First-principles data

r2SCAN meta-GGA predicts that MgNiP [P4/nmm] has a first-neighbor distance r(Ni–P) of 2.31 angstrom and a first-neighbor distance r(Mg–P) of 2.61 angstrom.
r2SCAN meta-GGA gives Ca2ZrPt4Ga3 [P-4m2] a shear modulus μ of 34.0 GPa, an elastic modulus of 93.1 GPa, a Poisson coefficient of 0.37, a crystal density of 9.95 g/cm³, a bulk modulus of 116 GPa and an elastic anisotropy (universal index) of 1.0.
r2SCAN meta-GGA predicts that GdAg2Zn3 [P6/mmm] has a mean Bader atomic volume of gadolinium of 19.1 Å3, a mean Bader atomic volume of silver of 19.6 Å3 and a mean Bader atomic volume of zinc of 16.8 Å3.
r2SCAN with HSE06 band edges gives Fe on Sn's site in MgBeSn2P4 [I-4] (site 2b at 0 0 0.5) a zero-phonon energy for electron capture at a centre of charge 0 of 1.24 eV, a reorganisation energy λ for electron capture by a centre of charge 0 of 0.18 eV, a mean phonon energy ħω for electron capture at q = 0 of 37 meV, a S (Huang–Rhys, lower bound) for e⁻ capture at q = 0 of 5.0, a configuration-coordinate crossing-point barrier for electron capture by the 0 charge state of 1.53 eV and an emission maximum assuming radiative electron capture by a center of charge 0 of 1.06 eV.
GGA-PBEsol gives Fe6In2SnSb [P-6m2] (spins ferromagnetic) a total magnetic moment per atom of 1.24 μB per atom.
r2SCAN+rVV10 predicts that Fr2SnTe2Se [C2/m] has a Vzz(Sn) of -12.0 ×10²¹ V/m², a (Vxx − Vyy)/Vzz at the Sn site of 0.78, a Vzz(Se) of -30.9 ×10²¹ V/m² and a (Vxx − Vyy)/Vzz at the Se site of 0.34.
r2SCAN meta-GGA predicts that Be2BaSi2O7 [No. 31] has a Kurtz–Perry effective second-harmonic generation coefficient dKP of 0.49 pm/V, a maximum second-order NLO coefficient d for co-polarized fundamental and SH waves of 0.84 pm/V and a Miller's ratio of 0.071 pm/V.
r2SCAN meta-GGA predicts that CaSr2BaTe4 [No. 10] has a lowest optical-branch frequency at the BZ center (negative for an imaginary mode) of 48.64 cm⁻¹, an ε∞ (isotropic average) of 5.483 and a directionally averaged long-wavelength refractive index of 2.342.